DFT results

HSE06 + spin-orbit coupling predicts that electrons in ordered W0.5Mo0.5O3 in Amm2 has a thermopower at 600 K for a doping level of 1e+18 cm⁻³ of -648 uV/K, a thermopower at 600 K for a doping level of 1e+19 cm⁻³ of -451 uV/K, a thermopower at 600 K for a doping level of 1e+20 cm⁻³ of -263 uV/K and a thermopower at 600 K for a doping level of 1e+21 cm⁻³ of -90 uV/K.